{"compound": "rhombohedral NaLi2BiBr6", "space_group": "R-3, rhombohedral", "method": "r2SCAN", "cell volume (hexagonal axes) [Å³]": 878.2, "number of formula units Z": 3, "volume per atom [Å³]": 29.27}
{"compound": "monoclinic AlCu11", "space_group": "C2/m, monoclinic", "method": "HSE06", "cell volume [Å³]": 291.7, "number of atoms in the cell": 24, "volume per atom [Å³]": 12.16}
{"compound": "Ca36N11Te18F", "space_group": "C2", "method": "HSEsol", "cell volume (Z = 2) [Å³]": 3218, "volume per atom [Å³]": 24.38}
{"compound": "tetragonal PdTa2O6", "space_group": "P4_2/mnm, tetragonal", "method": "r2SCAN", "cell volume [Å³]": 216.0, "number of atoms in the cell": 18}
{"compound": "BaPbSn2O6", "space_group": "P4/mmm", "method": "PBEsol", "cell volume (Z = 1) [Å³]": 137.4}
{"compound": "tetragonal La2CuAl7", "space_group": "P4mm, tetragonal", "method": "HSE06", "cell volume (Z = 1) [Å³]": 203.8}
{"compound": "orthorhombic Al2InGaP3Sb", "space_group": "Amm2, orthorhombic", "method": "r2SCAN", "cell volume [Å³]": 379.7, "number of atoms in the cell": 16}
{"compound": "tetragonal niobium tetratelluride", "space_group": "P4/mcc, tetragonal", "method": "PET-OMat-S (machine-learned potential)", "cell volume [Å³]": 299.6, "number of atoms in the cell": 10}
{"compound": "hexagonal LuTiVB6", "space_group": "P-6m2, hexagonal", "method": "r2SCAN", "cell volume (9 atoms) [Å³]": 81.36, "volume per atom [Å³]": 9.040}
{"compound": "rhombohedral Li8Co3S8", "space_group": "R3m, rhombohedral", "method": "r2SCAN", "cell volume (hexagonal axes) [Å³]": 1020, "number of atoms in the cell": 57}
{"compound": "A15 V3Ir", "method": "BLYP", "cell volume (8 atoms) [Å³]": 113.3, "volume per atom [Å³]": 14.16}
{"compound": "orthorhombic thulium hydroxide", "space_group": "Pna2_1, orthorhombic", "method": "optB86b-vdW", "cell volume (28 atoms) [Å³]": 270.8}
{"compound": "orthorhombic MgScInAl", "space_group": "Pmmm, orthorhombic", "method": "PET-OMAD-S (machine-learned potential)", "cell volume (4 atoms) [Å³]": 79.23}
{"compound": "rhombohedral CaSbTe3", "space_group": "R-3, rhombohedral", "method": "rev-vdW-DF2", "cell volume (hexagonal axes) [Å³]": 1084, "number of atoms in the cell": 30}
{"compound": "Co3NiHfZrSi4", "space_group": "P2", "method": "PBEsol", "cell volume (Z = 1) [Å³]": 131.2}
{"compound": "rhombohedral Sn7Si9", "space_group": "R3m, rhombohedral", "method": "GFN1-xTB (tight binding)", "cell volume (hexagonal axes) [Å³]": 1271, "number of formula units Z": 3}
{"compound": "orthorhombic In3AlAs2Sb2", "space_group": "Cmm2, orthorhombic", "method": "mBEEF", "cell volume (16 atoms) [Å³]": 483.6}
{"compound": "hexagonal Sr3As2P", "space_group": "P-62m, hexagonal", "method": "HSE06", "cell volume [Å³]": 359.5, "number of formula units Z": 2}
{"compound": "monoclinic PbYBi10OSe8", "space_group": "Cm, monoclinic", "method": "r2SCAN+rVV10", "cell volume (42 atoms) [Å³]": 1251, "volume per atom [Å³]": 29.78}
{"compound": "triclinic HfScAu8Zn2", "space_group": "P-1, triclinic", "method": "PBEsol", "cell volume [Å³]": 204.1, "number of atoms in the cell": 12}
{"compound": "orthorhombic Co3Cu2", "space_group": "Immm, orthorhombic", "method": "SevenNet-l3i5 (machine-learned potential)", "cell volume [Å³]": 111.7, "number of formula units Z": 2}
{"compound": "monoclinic C2H6Hg", "space_group": "P2_1/c, monoclinic", "method": "HSE06+D3", "cell volume [Å³]": 202.5, "number of formula units Z": 2}
{"compound": "monoclinic PtNi3GeSi3", "space_group": "Pm, monoclinic", "method": "PBEsol", "cell volume (8 atoms) [Å³]": 103.5, "volume per atom [Å³]": 12.94}
{"compound": "tetragonal Cd12Ge17B8O58", "space_group": "P-4, tetragonal", "method": "MS2", "cell volume [Å³]": 1053, "number of formula units Z": 1}
{"compound": "rhombohedral Ti3Mo2", "space_group": "R-3m, rhombohedral", "method": "r2SCAN", "cell volume (hexagonal axes, 15 atoms) [Å³]": 240.9, "volume per atom [Å³]": 16.06}
{"compound": "tetragonal ZrNbSi2As2", "space_group": "P4mm, tetragonal", "method": "r2SCAN", "cell volume [Å³]": 102.8, "number of atoms in the cell": 6, "volume per atom [Å³]": 17.13}
{"compound": "PbCdTe2", "space_group": "R-3m", "method": "PBE", "cell volume (hexagonal axes) [Å³]": 380.2, "number of atoms in the cell": 12}
{"compound": "zinc-blende chromium antimonide", "method": "PBE", "cell volume (8 atoms) [Å³]": 230.3}
{"compound": "triclinic TaV5Nb", "space_group": "P-1, triclinic", "method": "HSE06", "cell volume (14 atoms) [Å³]": 204.2}
{"compound": "SrCd2As6O18", "space_group": "R-3m", "method": "r2SCAN+rVV10", "cell volume (hexagonal axes, 81 atoms) [Å³]": 925.8}
{"compound": "Ga2O3", "space_group": "Ia-3", "method": "r2SCAN+U", "cell volume (Z = 16) [Å³]": 795.2}
{"compound": "tetragonal HfOSe", "space_group": "P4/nmm, tetragonal", "method": "LDA", "cell volume [Å³]": 84.39, "number of atoms in the cell": 6}